Computed values

| Formula | Symmetry | Functional | Direct absorption onset at α = 1 μm⁻¹ [eV] | Calculated absorption onset energy minus bandgap [eV] | Direct absorption onset at α = 10 μm⁻¹ [eV] | Optical absorption coefficient for vertical transitions at a wavelength of 589 nm [per μm] | Ideal solar cell efficiency η (thickness L = 0.5 μm, direct absorption) [%] |
|---|---|---|---|---|---|---|---|
| ytterbium silver chloride YbAg3Cl6 | P-1, No. 2 | r2SCAN+rVV10 shifted to the HSE06 gap | 2.21 | 0.02 | 2.21 | 0.00 | 17.7 |
| C4H5N3 | Cmc21, No. 36 | r2SCAN+rVV10 shifted to the HSE06 gap | 6.06 | 0.05 | 6.23 | 0.00 | 0.0 |
| sodium uranium oxide Na2UO4 | Pccn, No. 56 | r2SCAN shifted to the HSE06 gap + SOC | 3.78 | 0.24 | 4.59 | 0.00 | 0.5 |
| rubidium silver lead fluoride RbAg2Pb2F7 | Immm, No. 71 | r2SCAN shifted to the HSE06 gap | 4.29 | 1.52 | 4.86 | 0.00 | 0.0 |
| Mg(BF4)2 | C2/m, No. 12 | r2SCAN+rVV10 shifted to the HSE06 gap | 11.12 | 0.34 | 11.88 | 0.00 | 0.0 |
| rubidium lead bromide RbPbBr3 | Pnma, No. 62 | r2SCAN shifted to the HSE06 gap + SOC | 3.23 | 0.13 | 3.75 | 0.00 | 2.5 |
| thallium bismuth fluoride Tl2BiF5 | Immm, No. 71 | r2SCAN shifted to the HSE06 gap | 4.74 | 0.06 | 4.80 | 0.00 | 0.0 |
| YAgO2 | R-3m | r2SCAN shifted to the HSE06 gap | 4.36 | 0.54 | 4.43 | 0.00 | 0.0 |
| C16H17N5O2 | Cc, No. 9 | r2SCAN+rVV10 shifted to the HSE06 gap | 3.71 | 0.04 | 3.73 | 0.00 | 0.5 |
| BaZr(AsO4)2 | P-3, No. 147 | r2SCAN shifted to the HSE06 gap | 6.20 | 0.13 | 6.58 | 0.00 | 0.0 |
| RhGeSbO6 | P-31c, No. 163 | r2SCAN shifted to the HSE06 gap | 2.95 | 0.14 | 3.66 | 0.00 | 4.9 |
| copper gallium fluoride CuGaF6 | R-3, No. 148 | r2SCAN shifted to the HSE06 gap | 3.95 | 0.05 | 4.07 | 0.00 | 0.1 |
| BaBi6O4(PO4)4 | P-1, No. 2 | r2SCAN shifted to the HSE06 gap + SOC | 4.43 | 0.07 | 4.53 | 0.00 | 0.0 |
| potassium sodium bromide K5NaBr6 | C2/m, No. 12 | r2SCAN+rVV10 shifted to the HSE06 gap | 5.60 | 0.02 | 6.34 | 0.00 | 0.0 |
| bismuth cobalt titanium oxide Bi2CoTiO6 | R3, No. 146 | r2SCAN+U shifted to the HSE06 gap | 3.67 | 0.20 | 3.76 | 0.00 | 0.6 |
| LiC3O3N3H3Cl | R3m, No. 160 | r2SCAN+rVV10 shifted to the HSE06 gap | 6.44 | 0.01 | 6.60 | 0.00 | 0.0 |